First-principles data

| compound | space group | system | theory | D(E) averaged from about 0.4 eV below to about 0.4 eV above E_F [states/eV per atom] |
|---|---|---|---|---|
| Ca4SnP | P4/mmm, No. 123 | In substitutional on Sn, 1/4 substitution | GGA-PBEsol | 0.412 |
| Ca3WN3 | P6_3/m, No. 176 | P substitutional on N, 1/12 substitution | MS-B86bl | 0.380 |
| La3RhIn3Si2 | P31m, No. 157 | neutral Si vacancy, cell size N_atoms = 27 | r²SCAN | 0.482 |
| tungsten dioxide | Fm-3m, No. 225 | - | SOGGA | 1.218 |
| ZrPd2Si2 | I4/mmm | Ge substituting for Si, 1 in 10 | optPBE-vdW | 0.521 |
| BaAg2As2 | I4/mmm, No. 139 | - | r²SCAN | 0.327 |
| Li4Ag | I4/m, No. 87 | - | MS-PBEl | 0.375 |
| Lu3O8 | P-62m, No. 189 | same cell size and shape as U3O8 | GGA-PBEsol | 1.659 |